With HSE06, we obtain for a (110)-oriented surface of triclinic C15H16AgN3O3S in No. 2 (terminated by 2 H (out of C2H5S) over a half-occupied layer of C, C2H3S (out of C2H5S) and C3H, from the bulk band edges) a surface ionization potential (IP) of 5.6 eV.

With r2SCAN+rVV10, we obtain for BiGaTeO6 in P312 an incompressibility of 155 GPa.

Calculations on Hf2Zr2NbS10 in P3m1 (+1% biaxial strain in the (0001) plane, other dimensions held) with r2SCAN+D3(BJ) yield a mean nearest-neighbour distance of 2.542 Å, a shortest Zr–neighbor distance in the first coordination shell of 2.554 Å and a distance from zirconium to the furthest atom in its first coordination sphere of 2.555 Å.

Calculations on Ba<sub>7</sub>Hf(BO<sub>3</sub>)<sub>6</sub> in R-3, #148 with r²SCAN yield a Ba 5p orbital occupancy per atom of 5.9, a centre of gravity of the occupied Ba 5p states with respect to the top of the valence band of -10.51 eV, a Hf 5d orbital occupancy per atom of 1.8, a centre of gravity of the occupied Hf 5d states with respect to the top of the valence band of -4.07 eV, a B 2p orbital occupancy per atom of 1.1 and a centre of gravity of the occupied B 2p states with respect to the top of the valence band of -3.91 eV.

Calculations on La<sub>3</sub>Ir<sub>4</sub>Zn<sub>7</sub> in C2/m, #12 with r²SCAN yield a Zn 3d orbital occupancy per atom of 10 and a centre of gravity of the occupied Zn 3d states with respect to the Fermi energy of -7.40 eV.

With HSE06, we obtain for C26H36B10O8 in P-1 a calculated E<sub>gap</sub> of 4.4 eV.

Calculations on Na<sub>Li</sub> in NaCl-type lithium hydride (under the most favorable growth conditions for the defect) with r2SCAN with HSE06 band edges yield an E<sub>f</sub>(q = +2, E<sub>F</sub> = E<sub>VBM</sub>) of -1.34 eV and an E<sub>f</sub>(q = 0, E<sub>F</sub> = E<sub>VBM</sub>) of 0.58 eV.

Calculations on lithium vanadium fluorophosphate in P-1, #2 with r2SCAN+U yield a convex hull distance ΔE<sub>hull</sub> of 0.0 meV atom⁻¹ and a theoretical density of 3.27 g/cm³.

Calculations on AgPbMn<sub>2</sub>Cl<sub>8</sub> in P-1, #2 with r²SCAN yield a T<sub>Curie</sub> of 149 K, a mean-field transition temperature T<sub>MF</sub> of 190 K, a T<sub>CW</sub> of 190 K and a spin-wave bandwidth of 32 meV.

With PBEsol, we obtain for ScHf2VC4 in P2/m (-1.5% biaxial strain in the (010) plane) a volume of 11 Å^3/atom.

Calculations on conduction-band electrons in SrAu<sub>2</sub>P<sub>4</sub> in Fddd, #70 with r2SCAN+SOC (remark: The undoped crystal's own electrons and holes change the coefficient by 10 μV/K or more up to 10¹⁸ per cm³ at 300 K, up to 10²⁰ at 600 K and up to 10²⁰ at 900 K, and the second set's often at heavier doping and lower temperature too. Those values, of which some even have their sign reversed, hang on the gap, and on giving electrons and holes the same relaxation time. r2SCAN usually makes a gap too narrow. HSE06 gives these bands a gap of 0.45 eV) yield a peak τ-scaled power factor σS²/τ at 300 K of 16 ×10¹⁰ W/(m K² s), a peak τ-scaled power factor σS²/τ at 600 K of 37 ×10¹⁰ W/(m K² s) and a peak τ-scaled power factor σS²/τ at 900 K of 50 ×10¹⁰ W/(m K² s).

Calculations on Rh5Zn4Sn in P4/mmm with r²SCAN yield a Rh 4d PDOS at E<sub>F</sub> (states/eV/Rh atom) of 0.44, a Zn 3d PDOS at E<sub>F</sub> (states/eV/Zn atom) of 0.015, a Sn 5s PDOS at E<sub>F</sub> (states/eV/Sn atom) of 0.013 and a Sn 5p PDOS at E<sub>F</sub> (states/eV/Sn atom) of 0.12.

With HSE06, we obtain for ZrTi<sub>2</sub>O<sub>6</sub> in Pbcn, #60 a calculated minimum direct energy gap of 4.87 eV.

With r²SCAN, we obtain for RbHgGaF<sub>6</sub> in P312, #149 an average Rb Bader charge of 0.94 e, an average Hg Bader charge of 1.34 e, an average Ga Bader charge of 2.19 e and an average F Bader charge of -0.74 e.

With HSE06, we obtain for lithium antimonate in R-3c, #167 a calculated E<sub>gap</sub> of 3.8 eV.

With r²SCAN, we obtain for Sr<sub>2</sub>Ca<sub>6</sub>P in Fm-3m, #225 a Sr 4d PDOS at E<sub>F</sub> (states/eV/Sr atom) of 0.82, a Ca 3d PDOS at E<sub>F</sub> (states/eV/Ca atom) of 0.41 and a P 3p PDOS at E<sub>F</sub> (states/eV/P atom) of 0.13.

Calculations on CuSiF<sub>6</sub>·4H<sub>2</sub>O in P2<sub>1</sub>/c, #14 with r2SCAN+U+rVV10 yield a saturation magnetic polarisation J<sub>s</sub> of 0.070 T.

With r²SCAN, we obtain for tetragonal intermetallic Zr3TcZn2 in P4/mmm an average Zr Bader charge of 1.24 e, an average Tc Bader charge of -1.58 e and an average Zn Bader charge of -1.07 e.

With r2SCAN with HSE06 band edges, we obtain for B vacancy in BiSc(BO3)2 in R-3 (in the growth that favours it most) (remark: further charges may be stable) a formation energy for E<sub>F</sub> in the middle of the band gap of 1.08 eV.

Calculations on Fr<sub>2</sub>SnAs<sub>2</sub>S<sub>6</sub> in P-3m1, #164 with r2SCAN+rVV10 shifted to the HSE06 gap yield a static refractive index n(0) of 2.38, an electronic part of the relative permittivity (ε<sub>el</sub>) of 5.69, a refractive index n (λ = 589 nm) of 2.81, a long-wavelength Δn of 0.297, a birefringence Δn at 589 nm of 0.734 and an absorption threshold for vertical transitions at α = 1 μm⁻¹ of 2.02 eV.

With HSEsol, we obtain for In32TeSe32S15 in Imm2 a calculated E<sub>gap</sub> of 2.2 eV.

Calculations on holes in LiYGa4 in P-6m2 with HSE06+SOC yield a peak τ-scaled power factor σS²/τ at 300 K of 2.4 ×10¹⁰ W/(m K² s), a peak τ-scaled power factor σS²/τ at 600 K of 8.7 ×10¹⁰ W/(m K² s) and a peak τ-scaled power factor σS²/τ at 900 K of 16 ×10¹⁰ W/(m K² s).

With r²SCAN, we obtain for K3BiOs2O9 in P-3m1 a Bi 6s PDOS at E<sub>F</sub> (states/eV/Bi atom) of 0.002, a Bi 6p PDOS at E<sub>F</sub> (states/eV/Bi atom) of 0.072, an Os 5d PDOS at E<sub>F</sub> (states/eV/Os atom) of 1.20 and an O 2p PDOS at E<sub>F</sub> (states/eV/O atom) of 0.27.

With r²SCAN, we obtain for SrAgSi<sub>2</sub> in Cmcm, #63 a Sr 4d PDOS at E<sub>F</sub> (states/eV/Sr atom) of 0.25, an Ag 4d PDOS at E<sub>F</sub> (states/eV/Ag atom) of 0.060 and a Si 3p PDOS at E<sub>F</sub> (states/eV/Si atom) of 0.26.

With r2SCAN+U, we obtain for NiCoCrO<sub>4</sub> in P4<sub>1</sub>22, #91 an incompressibility of 206 GPa.

Calculations on p-type carriers in BaCdS<sub>2</sub> in Pnma, #62 with HSE06+SOC yield a 900 K Seebeck coefficient when doped to 1e+18 carriers per cubic centimeter of 726 μV K⁻¹, a 900 K Seebeck coefficient when doped to 1e+19 carriers per cubic centimeter of 528 μV K⁻¹, a 900 K Seebeck coefficient when doped to 1e+20 carriers per cubic centimeter of 330 μV K⁻¹ and a 900 K Seebeck coefficient when doped to 1e+21 carriers per cubic centimeter of 133 μV K⁻¹.

Calculations on orthorhombic lanthanum titanium trioxide in Pnma, #62 with r2SCAN+U yield a principal component of the electric field gradient at the lanthanum site of -10.6 ×10²¹ V/m², a lanthanum electric field gradient (EFG) asymmetry parameter of 0.64, an absolute value of eQV_zz/h at the lanthanum nucleus of 52.7 MHz, a highest La NQR frequency of 10.8 MHz, a principal component of the electric field gradient at the titanium site of 5.76 ×10²¹ V/m² and a titanium electric field gradient (EFG) asymmetry parameter of 0.92.

With r²SCAN, we obtain for Zn<sub>2</sub>AlO<sub>2</sub>N in Cmc2<sub>1</sub>, #36 a convex hull distance ΔE<sub>hull</sub> of 10 meV atom⁻¹, a cohesive energy E<sub>c</sub> of 4.53 eV per atom and a theoretical density of 5.00 g/cm³.

Calculations on MnVO<sub>4</sub> in Imma, #74 with r2SCAN+U yield a C<sub>44</sub> of 31.2 GPa, a C<sub>55</sub> of 51.0 GPa and a C<sub>66</sub> of 122 GPa.

With r2SCAN+rVV10, we obtain for Ra4CaSe5 in R-3m a calculated minimum vertical band gap in the presence of SOC of 2.40 eV.

With r²SCAN, we obtain for Mn<sub>Al</sub> in Ga<sub>2</sub>AlN<sub>3</sub> in Cc, #9 (1-in-6 replacement) an energy of substitution of 3.3 eV.

Calculations on Sm on Ag's site in AgMg2InSe4 in I-42m with HSE06 (remark: further charges may be stable; 4f levels left out) yield a (0/2+) defect level above the top of the valence band of 1.91 eV and a (0/2+) defect level below the bottom of the conduction band of 0.30 eV.